DFT results

AgInTe2 (Pna2_1) by r2SCAN+rVV10 -> m_e* 0.08 m0
Nb2Si3C5 (P3m1) by HSE -> mean density of states in a window of roughly ±0.2 eV centred on E_F 0.272 states/eV per atom
MnAu5 (P4/mmm) by r²SCAN -> absorption cross section per unit volume of a small sphere in water from 400 to 700 nm 28 μm²/μm³, absorption cross section per unit volume of a small sphere in water from 700 to 1350 nm 2.3 μm²/μm³
ZnSe, Ga interstitial migration, +3 charge state by HSE (remark: this method missed its lab check) -> 3D migration barrier 1.98 eV
K3Pa4O12 (Im-3m) by r²SCAN -> atomic volume 17.0 Å3/atom
Pm-3m HoTl(111) on P212121 Ag2GeO3(010) by r2SCAN+rVV10 (remark: this method failed a lab check: work of separation) -> work of separation W_sep 4.34 J/m2
non-crystalline indium tin zinc oxide (Sn/(In+Sn+Zn) = 0.28, Zn/(In+Sn+Zn) = 0.05) by r2SCAN with HSE06's shift (remark: a learned potential made the glass) -> refractive index n at λ = 633 nm 2.127
RuO2 (P42/mnm) by rev-vdW-DF2 (remark: the same as without the splitting, since it is a metal in rev-vdW-DF2) -> highest vibrational frequency at Γ including longitudinal-transverse optical splitting 701 cm^-1
non-crystalline Te0.78Ge0.14Ga0.08 by r2SCAN+rVV10 (remark: a learned potential made the glass) -> specific heat capacity in the harmonic approximation at 100 K 0.175 J/g·K, specific heat capacity in the harmonic approximation at 150 K 0.195 J/g·K, specific heat capacity in the harmonic approximation at 200 K 0.204 J/g·K, specific heat capacity in the harmonic approximation at 250 K 0.208 J/g·K, specific heat capacity in the harmonic approximation at 300 K 0.210 J/g·K, specific heat capacity in the harmonic approximation at 400 K 0.213 J/g·K
F-43m ZnSe(110) on Pnma ScAlO3(100) by r2SCAN+rVV10 -> work of separation W_sep 0.55 J/m2, shortest interatomic distance across the interface 1.98 angstrom, interface dipole barrier 0.81 eV
BaNi2S4 (P21/m) by r2SCAN + SOC (remark: The undoped crystal's own electrons and holes change the coefficient by 10 μV/K or more up to 10¹⁸ per cm³ at 600 K and up to 10²⁰ at 900 K, and the second set's often at heavier doping and lower temperature too. Those values, of which some even have their sign reversed, hang on the gap, and on giving electrons and holes the same relaxation time. r2SCAN usually makes a gap too narrow. HSE06 gives these bands a gap of 1.95 eV) -> undoped Seebeck coefficient at 600 K in the density-of-states scattering model -555 μV K⁻¹, undoped Seebeck coefficient at 900 K in the density-of-states scattering model -425 μV K⁻¹
YIn3N4 (R-3m) by r²SCAN -> net magnetization 0.00 μ_B/atom
In2AlAs2Sb(100) surface (I-4m2), slab thickness = 6.5 Å by r²SCAN -> surface energy per unit area 0.61 J/m2
CaTi4Rh5 (P4/mmm) by r²SCAN -> plasma frequency ω_p 3.01 eV, √⟨v_F²⟩ 2.72 ×10⁵ m/s, product of resistivity and mean free path 16.5 ×10⁻¹⁶ Ω m², lowest free-carrier plasma energy 1.53 eV, largest principal value of ω_p 3.52 eV, electrical resistivity times electron mean free path (ρ·λ) for transport along the best axis 12.1 ×10⁻¹⁶ Ω m²
PdAu2Sn4 (C2/m) by r²SCAN -> atomic volume 23.0 Å3/atom
VFeCoPt (Pmmm) by r²SCAN -> incompressibility 185 GPa
AgSbAsO6 (C2/c) by r²SCAN -> number of 4d electrons per silver atom in filled states 9.4, occupied Ag 4d band centre relative to the VBM -2.64 eV, number of 5s electrons per antimony atom in filled states 0.7, occupied Sb 5s band centre relative to the VBM -8.66 eV, number of 5p electrons per antimony atom in filled states 1.1, occupied Sb 5p band centre relative to the VBM -5.22 eV
RbGaUBr6 (P-31c) by HSE -> size of the largest magnetic moment inside any uranium atomic sphere 1.95 Bohr magnetons
Sn(100)–HfO2(210) (polar orthorhombic hafnia type) interface by r2SCAN+rVV10 with HSE06 band edges -> electron injection barrier 2.45 eV
Ba3Al2Si2 (Immm) by r²SCAN -> electron-phonon coupling strength 0.33, proportion of the total e-ph coupling strength λ carried by the three lowest-lying branches 15 %, SC transition temperature (Tc) 0.00 K, T_c^aniso 0.00 K, Sommerfeld constant γ including the electron-phonon factor (1 + λ) 8.7 mJ/(K² mol of formula units), D(E_F) including both spins 0.40 per eV per atom
AgMg2F5 (Cmcm), negative charge carriers (e⁻) by HSE06 + SOC -> maximum power factor divided by relaxation time at 300 K 3.2 ×10¹⁰ W/(m K² s), maximum power factor divided by relaxation time at 600 K 9.1 ×10¹⁰ W/(m K² s), maximum power factor divided by relaxation time at 900 K 17 ×10¹⁰ W/(m K² s)
Hf3Cu2Ga4 (Cm) by r²SCAN -> number of 4p electrons per gallium atom in filled states 2.5, barycentre of the filled part of the Ga 4p band referenced to the Fermi energy -3.43 eV
C10H8Br4Cu2S8 (P21/c) by r2SCAN+rVV10 -> real part of the dielectric function at 633 nm 4.0, imaginary part of the dielectric function at 633 nm 0.37
FrHTe (Amm2) by r2SCAN+rVV10 -> energy above the ground-state hull 13 meV atom⁻¹, crystal density 5.34 g/cm3, formation energy with SOC -0.676 eV/atom
Ba2ZnSi2O7 (C2/c), T/K = 300 by r²SCAN -> cutoff frequency for 50% of the phonon heat transport 48 cm^-1, cutoff frequency for 90% of the phonon heat transport 147 cm^-1
CrPd3Au12 (P4/mmm) by r²SCAN -> ΔE_f -0.08 eV/atom
MgZn4(Se2O4)(Se2O5)2(SeO3)2 (P1) by r²SCAN -> energy above the ground-state hull 96 meV atom⁻¹, cohesive energy per atom 3.63 eV/atom, crystal density 4.60 g/cm3
BaMg10Ag2 (Fmmm) by r²SCAN -> atomic volume 23.8 Å3/atom
Cd0.875Mg0.125S0.125Te0.875/CdTe heterostructure grown on CdTe(001) by HSE06 + SOC -> conduction band offset (CdTe relative to Cd0.875Mg0.125S0.125Te0.875) 0.076 eV, valence band offset (Cd0.875Mg0.125S0.125Te0.875 relative to CdTe) -0.075 eV, calculated band gap E_g of Cd0.875Mg0.125S0.125Te0.875 1.266 eV, calculated band gap E_g of CdTe 1.266 eV
BaSc2Bi2 (I4/mmm) by r2SCAN+rVV10 -> ΔE_f -0.86 eV/atom
Ag2PbMnBr8 (P2/m) by r2SCAN+U+rVV10 -> μ_Ag -0.22 Bohr magnetons, μ_Mn 4.48 Bohr magnetons
HfCoAl4 (Pmma) by r²SCAN -> EFG tensor eigenvalue V_zz for Hf 15.3 ×10²¹ V/m², EFG asymmetry parameter η at the Hf site 0.71, Hf quadrupolar coupling magnitude 1248 MHz, highest zero-field quadrupole resonance frequency of the Hf nuclei 253 MHz, EFG tensor eigenvalue V_zz for Co -2.70 ×10²¹ V/m², EFG asymmetry parameter η at the Co site 0.16